First-principles data

## Nb4Zn in C2/m
r2SCAN meta-GGA results
absorption of a small sphere in water (400 to 700 nm): 13 μm²/μm³
absorption of a small sphere in water (700 to 1350 nm): 3.3 μm²/μm³

## ZrBeTe in Cmmm
r²SCAN+rVV10 results
absorption of a small sphere in water (400 to 700 nm): 13 μm²/μm³
absorption of a small sphere in water (700 to 1350 nm): 7.6 μm²/μm³

## Sn₆V₆Zr in P6/mmm
r2SCAN meta-GGA results
absorption of a small sphere in water (400 to 700 nm): 13 μm²/μm³
absorption of a small sphere in water (700 to 1350 nm): 4.9 μm²/μm³

## Cu₂RuSc₃ in Cmmm
r2SCAN meta-GGA results
absorption of a small sphere in water (400 to 700 nm): 20 μm²/μm³
absorption of a small sphere in water (700 to 1350 nm): 8.8 μm²/μm³

## Ir₂La₃Si₃ in Cmcm
r2SCAN meta-GGA results
absorption of a small sphere in water (400 to 700 nm): 16 μm²/μm³
absorption of a small sphere in water (700 to 1350 nm): 6.6 μm²/μm³

## GaMg₃ in Pm3̄m
r2SCAN meta-GGA results
absorption of a small sphere in water (400 to 700 nm): 7.9 μm²/μm³
absorption of a small sphere in water (700 to 1350 nm): 2.3 μm²/μm³

## SmRh2Ge2 in I4/mmm
r2SCAN meta-GGA results
absorption of a small sphere in water (400 to 700 nm): 19 μm²/μm³
absorption of a small sphere in water (700 to 1350 nm): 5.7 μm²/μm³

## Pd6Sn2S in P-62m
r2SCAN meta-GGA results
absorption of a small sphere in water (400 to 700 nm): 20 μm²/μm³
absorption of a small sphere in water (700 to 1350 nm): 4.7 μm²/μm³

## Sb3Te2S8 in C2/m
r²SCAN+rVV10 results
absorption of a small sphere in water (400 to 700 nm): 11 μm²/μm³
absorption of a small sphere in water (700 to 1350 nm): 3.4 μm²/μm³

## GaPt₄Pd₄ in I4/mmm
r2SCAN meta-GGA results
absorption of a small sphere in water (400 to 700 nm): 15 μm²/μm³
absorption of a small sphere in water (700 to 1350 nm): 2.7 μm²/μm³

## InSc₄GeC₂ in P6̄m2
r2SCAN meta-GGA results
absorption of a small sphere in water (400 to 700 nm): 20 μm²/μm³
absorption of a small sphere in water (700 to 1350 nm): 5.4 μm²/μm³

## Zn₆Ca₅Ba in Cmmm
r2SCAN meta-GGA results
absorption of a small sphere in water (400 to 700 nm): 33 μm²/μm³
absorption of a small sphere in water (700 to 1350 nm): 6.9 μm²/μm³

## Au₂Pt₂Mg₇ in Imm2
r2SCAN meta-GGA results
absorption of a small sphere in water (400 to 700 nm): 20 μm²/μm³
absorption of a small sphere in water (700 to 1350 nm): 3.0 μm²/μm³

## LiPuN2 in I41/amd
r2SCAN meta-GGA results
absorption of a small sphere in water (400 to 700 nm): 9.9 μm²/μm³
absorption of a small sphere in water (700 to 1350 nm): 7.0 μm²/μm³

## Pt₂Eu₂O₇ pyrochlore
r2SCAN meta-GGA results
absorption of a small sphere in water (400 to 700 nm): 1.9 μm²/μm³
absorption of a small sphere in water (700 to 1350 nm): 1.4 μm²/μm³

## Sn₂Ni in Cmce
r2SCAN meta-GGA results
absorption of a small sphere in water (400 to 700 nm): 10 μm²/μm³
absorption of a small sphere in water (700 to 1350 nm): 4.3 μm²/μm³

## Ga₂CuNi₄La in R3̄m
r2SCAN meta-GGA results
absorption of a small sphere in water (400 to 700 nm): 21 μm²/μm³
absorption of a small sphere in water (700 to 1350 nm): 4.5 μm²/μm³

## In₂ZnMgLa in I4̄m2
r2SCAN meta-GGA results
absorption of a small sphere in water (400 to 700 nm): 15 μm²/μm³
absorption of a small sphere in water (700 to 1350 nm): 5.2 μm²/μm³

## Nb2AuIn in I4/mmm
r2SCAN meta-GGA results
absorption of a small sphere in water (400 to 700 nm): 12 μm²/μm³
absorption of a small sphere in water (700 to 1350 nm): 5.9 μm²/μm³

## PdMg₃Sc₃Ge₂ in P6̄2m
r2SCAN meta-GGA results
absorption of a small sphere in water (400 to 700 nm): 15 μm²/μm³
absorption of a small sphere in water (700 to 1350 nm): 5.3 μm²/μm³

## HgAg₂GeTe₂Se₂ in Fmm2
r²SCAN+rVV10 results
absorption of a small sphere in water (400 to 700 nm): 9.9 μm²/μm³
absorption of a small sphere in water (700 to 1350 nm): 3.6 μm²/μm³

## AgGa5Al4 in C2/m
r2SCAN meta-GGA results
absorption of a small sphere in water (400 to 700 nm): 5.6 μm²/μm³
absorption of a small sphere in water (700 to 1350 nm): 1.7 μm²/μm³

## Ag₆MgSb in P4/mmm
r2SCAN meta-GGA results
absorption of a small sphere in water (400 to 700 nm): 19 μm²/μm³
absorption of a small sphere in water (700 to 1350 nm): 3.5 μm²/μm³

## Sn₂AuSr in P2₁/m
r2SCAN meta-GGA results
absorption of a small sphere in water (400 to 700 nm): 16 μm²/μm³
absorption of a small sphere in water (700 to 1350 nm): 7.2 μm²/μm³